| Compound | Space group | Functional | Result |
|---|---|---|---|
| monoclinic MoC3OS2Cl7 | Pc | r2SCAN+U+rVV10 | n(Mo 4d) per atom summed over filled states 3.8; mean energy of the filled molybdenum 4d states measured from the valence band edge -3.86 eV; n(C 2p) per atom summed over filled states 2.3; mean energy of the filled carbon 2p states measured from the valence band edge -5.76 eV; n(O 2p) per atom summed over filled states 4.4; mean energy of the filled oxygen 2p states measured from the valence band edge -3.95 eV |
| orthorhombic La2UO6 | Immm | r²SCAN | n(La 5d) per atom summed over filled states 1.1; mean energy of the filled lanthanum 5d states measured from the valence band edge -2.43 eV; n(La 4f) per atom summed over filled states 0.2; mean energy of the filled lanthanum 4f states measured from the valence band edge -1.23 eV; n(U 6d) per atom summed over filled states 1.5; mean energy of the filled uranium 6d states measured from the valence band edge -3.21 eV |
| orthorhombic TiNiRhPd | Pmmm | r²SCAN | n(Pd 4d) per atom summed over filled states 9.2; Pd 4d-band center vs. E_F (occupied states) -3.84 eV |
| monoclinic Au6Ge2Bi | C2/m | r²SCAN | n(Bi 6s) per atom summed over filled states 2.0; Bi 6s-band center vs. E_F (occupied states) -11.01 eV; n(Bi 6p) per atom summed over filled states 3.1; Bi 6p-band center vs. E_F (occupied states) -3.35 eV |
| perovskite-type EuRh3B | - | r²SCAN | n(Eu 5d) per atom summed over filled states 1.9; Eu 5d-band center vs. E_F (occupied states) -2.52 eV; n(Eu 4f) per atom summed over filled states 6.5; Eu 4f-band center vs. E_F (occupied states) -0.51 eV; n(Rh 4d) per atom summed over filled states 8.2; Rh 4d-band center vs. E_F (occupied states) -2.33 eV |
| TaNb2Ge | I-4 | r²SCAN | n(Ge 4p) per atom summed over filled states 3.0; Ge 4p-band center vs. E_F (occupied states) -3.57 eV |
| Cs2Ba2(CO3)3 | I213 | r²SCAN | n(O 2p) per atom summed over filled states 4.9; mean energy of the filled oxygen 2p states measured from the valence band edge -2.80 eV |
| NiInTiSe3 | P21/m | r²SCAN | n(Ni 3d) per atom summed over filled states 8.8; Ni 3d-band center vs. E_F (occupied states) -1.79 eV; n(In 5s) per atom summed over filled states 1.7; In 5s-band center vs. E_F (occupied states) -3.60 eV; n(In 5p) per atom summed over filled states 1.1; n(Ti 3d) per atom summed over filled states 2.8 |
| monoclinic Sn(SO4)2 | C2/m | r2SCAN+rVV10 | n(Sn 5s) per atom summed over filled states 0.7; mean energy of the filled tin 5s states measured from the valence band edge -7.89 eV; n(Sn 5p) per atom summed over filled states 0.9; mean energy of the filled tin 5p states measured from the valence band edge -5.67 eV; n(S 3p) per atom summed over filled states 1.3; mean energy of the filled sulfur 3p states measured from the valence band edge -5.89 eV |
| monoclinic C12H18N2O2 | P21/c | r2SCAN+rVV10 | n(C 2p) per atom summed over filled states 2.8; mean energy of the filled carbon 2p states measured from the valence band edge -4.74 eV; n(H 1s) per atom summed over filled states 0.7; mean energy of the filled hydrogen 1s states measured from the valence band edge -4.76 eV; n(O 2p) per atom summed over filled states 4.7; mean energy of the filled oxygen 2p states measured from the valence band edge -2.53 eV |
| monoclinic CaLa2RuC4 | C2/m | r²SCAN | n(C 2p) per atom summed over filled states 3.1; C 2p-band center vs. E_F (occupied states) -4.58 eV |
| monoclinic ScNb(PO4)2(SO4) | Cc | r²SCAN | n(Sc 3d) per atom summed over filled states 1.1; mean energy of the filled scandium 3d states measured from the valence band edge -3.72 eV; n(Nb 4d) per atom summed over filled states 2.5; mean energy of the filled niobium 4d states measured from the valence band edge -4.94 eV; n(P 3p) per atom summed over filled states 1.0; mean energy of the filled phosphorus 3p states measured from the valence band edge -5.07 eV |
| CuPd2F6 | P42/mnm | r2SCAN+U | n(Cu 3d) per atom summed over filled states 9.1; mean energy of the filled copper 3d states measured from the valence band edge -3.91 eV; n(Pd 4d) per atom summed over filled states 8.3; mean energy of the filled palladium 4d states measured from the valence band edge -1.95 eV; n(F 2p) per atom summed over filled states 5.7; mean energy of the filled fluorine 2p states measured from the valence band edge -4.40 eV |
| C12H15ClFN | P21 | r2SCAN+rVV10 | n(C 2p) per atom summed over filled states 2.8; mean energy of the filled carbon 2p states measured from the valence band edge -4.32 eV; n(H 1s) per atom summed over filled states 0.6; mean energy of the filled hydrogen 1s states measured from the valence band edge -5.34 eV; n(N 2p) per atom summed over filled states 3.5; mean energy of the filled nitrogen 2p states measured from the valence band edge -7.16 eV |
| La4Ga2C | I4/mmm | r²SCAN | n(La 5d) per atom summed over filled states 2.0; n(La 4f) per atom summed over filled states 0.2; La 4f-band center vs. E_F (occupied states) -1.11 eV; n(Ga 4s) per atom summed over filled states 1.3; Ga 4s-band center vs. E_F (occupied states) -5.62 eV; n(Ga 4p) per atom summed over filled states 2.2 |
| tetragonal LaY2In9 | P4/mmm | r²SCAN | n(In 5s) per atom summed over filled states 1.1; In 5s-band center vs. E_F (occupied states) -5.35 eV; n(In 5p) per atom summed over filled states 1.9; In 5p-band center vs. E_F (occupied states) -2.90 eV |
| orthorhombic ordered Ta0.5Nb0.5CuAl | Amm2 | r²SCAN | n(Al 3p) per atom summed over filled states 2.5; Al 3p-band center vs. E_F (occupied states) -3.51 eV |
| cubic TiFeNiSn | F-43m | r²SCAN | n(Ti 3d) per atom summed over filled states 3.0; Ti 3d-band center vs. E_F (occupied states) -2.15 eV; n(Fe 3d) per atom summed over filled states 7.0; Fe 3d-band center vs. E_F (occupied states) -2.01 eV; n(Ni 3d) per atom summed over filled states 8.9; Ni 3d-band center vs. E_F (occupied states) -2.32 eV |
| monoclinic CuInVO5 | P21/c | r2SCAN+U | n(V 3d) per atom summed over filled states 2.9; mean energy of the filled vanadium 3d states measured from the valence band edge -3.59 eV; n(O 2p) per atom summed over filled states 4.9; mean energy of the filled oxygen 2p states measured from the valence band edge -2.72 eV |
| orthorhombic LaBi2RuO8 | Cmmm | r²SCAN | n(Bi 6p) per atom summed over filled states 1.3; Bi 6p-band center vs. E_F (occupied states) -4.33 eV; n(Ru 4d) per atom summed over filled states 5.4; Ru 4d-band center vs. E_F (occupied states) -5.17 eV; n(O 2p) per atom summed over filled states 4.8; O 2p-band center vs. E_F (occupied states) -3.15 eV |
| β-NaVO3 | - | r²SCAN | n(V 3d) per atom summed over filled states 2.9; mean energy of the filled vanadium 3d states measured from the valence band edge -2.75 eV; n(O 2p) per atom summed over filled states 4.8; mean energy of the filled oxygen 2p states measured from the valence band edge -1.76 eV |
| tetragonal Pt3Al | P4/mbm | r²SCAN | n(Pt 5d) per atom summed over filled states 9.0; Pt 5d-band center vs. E_F (occupied states) -3.59 eV; n(Al 3p) per atom summed over filled states 2.1; Al 3p-band center vs. E_F (occupied states) -4.98 eV |
| rhombohedral LiAg2YBr6 | R-3 | r2SCAN+rVV10 | n(Ag 4d) per atom summed over filled states 9.9; mean energy of the filled silver 4d states measured from the valence band edge -1.92 eV; n(Y 4d) per atom summed over filled states 1.6; n(Br 4p) per atom summed over filled states 5.5; mean energy of the filled bromine 4p states measured from the valence band edge -2.28 eV |
| orthorhombic K2AgBi | Cmcm | r2SCAN+rVV10 | n(K 3p) per atom summed over filled states 6.0; mean energy of the filled potassium 3p states measured from the valence band edge -14.65 eV; n(Ag 4d) per atom summed over filled states 9.9; mean energy of the filled silver 4d states measured from the valence band edge -3.88 eV; n(Bi 6s) per atom summed over filled states 1.8; mean energy of the filled bismuth 6s states measured from the valence band edge -9.78 eV |